* monoclinic BeSnP2O8 (#5): r2SCAN unit cell volume 262.1 Å³, number of formula units Z 2, volume per atom 10.92 Å³
* tetragonal MoCsAsO6 (#78): r2SCAN unit cell volume 492.1 Å³, number of formula units Z 4
* PtAgO2 (C2/m): r²SCAN+rVV10 unit cell volume 207.7 Å³, number of atoms in the cell 16
* orthorhombic AlCaSi (#62): r2SCAN unit cell volume 249.5 Å³, number of formula units Z 4, volume per atom 20.79 Å³
* monoclinic Al3Pt2La (#12): r2SCAN unit cell volume 681.5 Å³, number of atoms in the cell 36
* NiCO3 (R-3c): r²SCAN+D3 (remark: D3 may have made this false) unit cell volume (hexagonal axes, 30 atoms) 265.2 Å³, volume per atom 8.840 Å³
* trigonal ZrHfO (#156): HSE06 unit cell volume (3 atoms) 46.82 Å³
* wurtzite MnO (#186): r²SCAN+rVV10 unit cell volume 50.80 Å³, number of formula units Z 2
* YNi4Sn (Cmmm): r²SCAN+rVV10 unit cell volume 178.0 Å³, number of atoms in the cell 12
* orthorhombic HfKCsO3 (#63): r2SCAN unit cell volume 478.8 Å³, number of atoms in the cell 24
* hexagonal Al3AgMg3Ge2 (#189): PBEsol unit cell volume (9 atoms) 162.9 Å³, volume per atom 18.11 Å³
* CaPd3Al2 (P6/mmm): r2SCAN unit cell volume 106.4 Å³, number of atoms in the cell 6
* Rb2HfBr4I2 (C2/m): r2SCAN unit cell volume (18 atoms) 686.8 Å³, volume per atom 38.15 Å³
* CaSnSiO5 (C2/c): optB88-vdW unit cell volume 397.4 Å³, number of formula units Z 4, volume per atom 12.42 Å³
* KHgSnNb3S6 (P63): r²SCAN+rVV10 unit cell volume (Z = 2) 501.4 Å³
* tetragonal ordered AlAs0.5P0.5 (#115): PBEsol unit cell volume (4 atoms) 86.49 Å³
* Mg2CdZn3S3Se3 (P31m): PET-OMAD-S (machine-learned potential) unit cell volume (Z = 1) 273.1 Å³
* trigonal Zn3CdS3Se (#156): PBEsol unit cell volume 170.1 Å³, number of atoms in the cell 8
* orthorhombic Hg3AgNb6 (#38): PET-MAD-S 1.6 (machine-learned potential) unit cell volume (Z = 2) 375.4 Å³, volume per atom 18.77 Å³
* SrCa3Te2S2 (Cmmm): r2SCAN unit cell volume 467.0 Å³, number of formula units Z 2
* tetragonal Pt5Ni3P3 (#109): r2SCAN unit cell volume 613.4 Å³, number of formula units Z 4
* monoclinic YSb3S4Br4 (#6): r2SCAN unit cell volume 335.9 Å³, number of atoms in the cell 12
* matlockite-type BiOI: r2SCAN unit cell volume 154.3 Å³, number of formula units Z 2
* pyrochlore Ti2Y2O7 (#227): r2SCAN unit cell volume 1029 Å³, number of atoms in the cell 88